| Compound | Symmetry | Method | Result |
|---|---|---|---|
| monoclinic Cr₃Mn₃O₈ | C2/m, #12 | r²SCAN+U | single-axis rms displacement u_rms (Mn, 298 K) 0.070 Å; single-axis rms displacement u_rms (Cr, 298 K) 0.060 Å; single-axis rms displacement u_rms (O, 298 K) 0.072 Å |
| Ti2Pt2InSb | I-42d | r²SCAN | single-axis rms displacement u_rms (Ti, 298 K) 0.069 Å; single-axis rms displacement u_rms (Pt, 298 K) 0.068 Å; single-axis rms displacement u_rms (In, 298 K) 0.072 Å; single-axis rms displacement u_rms (Sb, 298 K) 0.069 Å |
| Sr6Te3Se2S | C2/m | r²SCAN+rVV10 | single-axis rms displacement u_rms (Sr, 298 K) 0.102 Å; single-axis rms displacement u_rms (Te, 298 K) 0.099 Å; single-axis rms displacement u_rms (Se, 298 K) 0.098 Å; single-axis rms displacement u_rms (S, 298 K) 0.102 Å |
| trigonal F₆Rb₂Tc | P-3m1, #164 | r²SCAN | single-axis rms displacement u_rms (Rb, 298 K) 0.134 Å; single-axis rms displacement u_rms (Tc, 298 K) 0.105 Å; single-axis rms displacement u_rms (F, 298 K) 0.146 Å |
| monoclinic copper(II) fluoride | - | r²SCAN | single-axis rms displacement u_rms (Cu, 298 K) 0.097 Å; single-axis rms displacement u_rms (F, 298 K) 0.120 Å |
| Mn3Sn2 | Pnma | r²SCAN | single-axis rms displacement u_rms (Mn, 298 K) 0.086 Å; single-axis rms displacement u_rms (Sn, 298 K) 0.089 Å |
| monoclinic La₅O₁₂Ta₂ | C2/m, #12 | r²SCAN | single-axis rms displacement u_rms (La, 298 K) 0.069 Å; single-axis rms displacement u_rms (Ta, 298 K) 0.064 Å; single-axis rms displacement u_rms (O, 298 K) 0.084 Å |
| Ag2Cu2TiS4 | I-42m | r²SCAN | single-axis rms displacement u_rms (Ag, 298 K) 0.166 Å; single-axis rms displacement u_rms (Cu, 298 K) 0.130 Å; single-axis rms displacement u_rms (Ti, 298 K) 0.084 Å; single-axis rms displacement u_rms (S, 298 K) 0.112 Å |
| monoclinic Cr₁₁K₃S₁₈ | C2/m, #12 | r²SCAN | single-axis rms displacement u_rms (K, 298 K) 0.159 Å; single-axis rms displacement u_rms (Cr, 298 K) 0.075 Å; single-axis rms displacement u_rms (S, 298 K) 0.080 Å |
| tetragonal CoCrCuO₄ | P4₁22, #91 | r²SCAN+U | single-axis rms displacement u_rms (Cu, 298 K) 0.098 Å; single-axis rms displacement u_rms (Co, 298 K) 0.053 Å; single-axis rms displacement u_rms (Cr, 298 K) 0.058 Å; single-axis rms displacement u_rms (O, 298 K) 0.066 Å |
| BaMnP2S8 | P-3 | r²SCAN | single-axis rms displacement u_rms (Ba, 298 K) 0.121 Å; single-axis rms displacement u_rms (Mn, 298 K) 0.085 Å; single-axis rms displacement u_rms (P, 298 K) 0.087 Å; single-axis rms displacement u_rms (S, 298 K) 0.108 Å |
| monoclinic InO₆Sr₂Ta | P2₁/c, #14 | r²SCAN | single-axis rms displacement u_rms (Sr, 298 K) 0.086 Å; single-axis rms displacement u_rms (In, 298 K) 0.059 Å; single-axis rms displacement u_rms (Ta, 298 K) 0.055 Å; single-axis rms displacement u_rms (O, 298 K) 0.089 Å |
| triclinic O₇Si₂V₂ | P-1, #2 | r²SCAN+U | single-axis rms displacement u_rms (V, 298 K) 0.062 Å; single-axis rms displacement u_rms (Si, 298 K) 0.061 Å; single-axis rms displacement u_rms (O, 298 K) 0.085 Å |
| trigonal Ba₃NiO₉Sn₂ | P-3m1, #164 | r²SCAN+U | single-axis rms displacement u_rms (Ba, 298 K) 0.073 Å; single-axis rms displacement u_rms (Ni, 298 K) 0.058 Å; single-axis rms displacement u_rms (Sn, 298 K) 0.055 Å; single-axis rms displacement u_rms (O, 298 K) 0.091 Å |
| rhombohedral CaSb₂Te₄ | R-3m, #166 | r²SCAN+rVV10 | single-axis rms displacement u_rms (Ca, 298 K) 0.108 Å; single-axis rms displacement u_rms (Sb, 298 K) 0.121 Å; single-axis rms displacement u_rms (Te, 298 K) 0.107 Å |
| Sr2InReO6 | P21/c | r²SCAN | single-axis rms displacement u_rms (Sr, 298 K) 0.086 Å; single-axis rms displacement u_rms (In, 298 K) 0.060 Å; single-axis rms displacement u_rms (Re, 298 K) 0.053 Å; single-axis rms displacement u_rms (O, 298 K) 0.092 Å |